Simulation summary

Q: What does HSE06, as a correction to r²SCAN+rVV10 give for a (010)-oriented PaRbBr₆ surface (R3̄m)?
A: The surface ionisation energy calculated with HSE06 is 7.61 eV and the E_vac − EC (HSE06) is 4.46 eV.

Q: What does HSE06, as a correction to r²SCAN give for a (101)-oriented Lu₂Te₄O₁₁ surface (C2/c) (against: InP)?
A: The surface ionisation energy calculated with HSE06 is 6.40 eV and the E_vac − EC (HSE06) is 1.69 eV.